DFT results

| Formula | Functional | Result |
|---|---|---|
| Fm-3m TaC(100) on F-43m BP(100) | r2SCAN+rVV10 | shortest distance across the interface 1.58 Å; interfacial dipole energy -1.05 eV |
| film of cubic Fe (110) on tetragonal Ca2ZnN2 (001) | r2SCAN+rVV10 | shortest distance across the interface 3.13 Å; interfacial dipole energy 2.89 eV |
| Fd-3m LaMg2(100) on Pmc21 AlGaN2(010) [wurtzite (10-10)] | r2SCAN+rVV10 | shortest distance across the interface 2.07 Å; interfacial dipole energy -1.81 eV |
| film of fcc Ni (100) on tetragonal Cu2ZnGeS4 (001) | r2SCAN+rVV10 | shortest distance across the interface 2.15 Å; interfacial dipole energy 0.425 eV |
| film of monoclinic NbSb2 (001) on monoclinic HfO2 (11-1) | r2SCAN+rVV10 | shortest distance across the interface 2.06 Å; interfacial dipole energy -0.11 eV |
| film of cubic SiC2N4 (110) on cubic KBr (110), fit 2 | r2SCAN+rVV10 | shortest distance across the interface 2.28 Å |
| film of hexagonal ScAl3C3 (0001) on cubic Si (111) | r2SCAN+rVV10 | shortest distance across the interface 2.00 Å |
| film of L10 NbIr (101) on rhombohedral CaMgC2O6 (10-11) | r2SCAN+rVV10 | shortest distance across the interface 2.30 Å; interfacial dipole energy 1.57 eV |
| R-3m PdCoO2(01-15) on Ia-3 In2O3(100) | r2SCAN+rVV10 | shortest distance across the interface 1.91 Å |
| film of cubic FeS2 (100) on orthorhombic SrBi2Ta2O9 (100) | r2SCAN+rVV10 | shortest distance across the interface 2.04 Å; interfacial dipole energy -0.80 eV |
| film of fcc Au (111) on rhombohedral RbIO3 (11-20) | r2SCAN+rVV10 | shortest distance across the interface 2.48 Å; interfacial dipole energy 0.84 eV |
| film of orthorhombic Si2N2O (100) on rhombohedral CaPdF6 (01-12) | r2SCAN+rVV10 | shortest distance across the interface 1.68 Å |
| film of SiO2 (100) [P41212] on cubic Si (111), fit 2 | r2SCAN+rVV10 | shortest distance across the interface 1.66 Å |
| film of C49 ZrSi2 (021) on orthorhombic RuSb2 (010) | r2SCAN+rVV10 | shortest distance across the interface 2.35 Å; interfacial dipole energy 0.22 eV |
| film of rhombohedral SrSn2As2 (0001) on tetragonal Sr2ZnN2 (001) | r2SCAN+rVV10 | shortest distance across the interface 2.07 Å; interfacial dipole energy 2.15 eV |
| film of hexagonal Cr2AlC (0001) on cubic ZnS (111)B, fit 2 | r2SCAN+rVV10 | shortest distance across the interface 2.24 Å; interfacial dipole energy -0.547 eV |